Calculated properties

- Na4K2Te5 (Immm, No. 71), element: Te: r²SCAN mean screening shift of the Te 3d5/2 core level 0.96 eV